r2SCAN predicts that Ta3V (Pm) has a net magnetization of 0.00 μ_B/atom.
r2SCAN gives Ba2Cu3As4 (Ibam, no. 72) a real part of the dielectric function at 633 nm of 10 and an imaginary permittivity ε″ at 633 nm of 15.
PBEsol gives MgAu2Al (Fm-3m, no. 225) a heat of formation of -0.50 eV per atom.
r²SCAN+rVV10 with HSE06 band edges predicts that the Te vacancy (V_Te) in AgMg2GaTe4 (I-42m, no. 121) (in the growth that favours it most) has a defect formation energy at the valence band maximum (q = +2) of 1.17 eV, a defect formation energy at the valence band maximum (q = +1) of 2.27 eV and a defect formation energy at the valence band maximum (q = 0) of 2.57 eV.
HSE06 gives Ga4SnSb2Te (Fmm2, no. 42) (+1.6% biaxial strain in the (001) plane) a calculated minimum direct band gap of 0.170 eV, a strain-induced change in total energy of 4.840 meV atom⁻¹ and a mean in-plane normal stress in the tension-positive convention of 1.509 GPa.
r²SCAN + spin-orbit coupling predicts that free holes in Rb2ThF6 (P-62m, no. 189) (remark: The holes are so heavy that they may hop rather than move in bands, which the calculation assumes) has a maximum S²σ/τ at room temperature of 12 ×10¹⁰ W/(m K² s), a maximum S²σ/τ at 600 K of 14 ×10¹⁰ W/(m K² s) and a maximum S²σ/τ at 900 K of 14 ×10¹⁰ W/(m K² s).
r²SCAN+rVV10 with HSE06 band edges predicts that a Cl-on-Se substitution (Cl_Se) in antifluorite Na2Se (Fm-3m, no. 225) (in the growth that favours it most) has a defect formation energy at the valence band maximum (q = +1) of -2.02 eV and a defect formation energy at the valence band maximum (q = 0) of 0.93 eV.
r2SCAN gives the (121) surface plane of orthorhombic ZnSnN2 (Pna21, no. 33) (remark: may be polar) a surface energy γ of 1.71 J m⁻².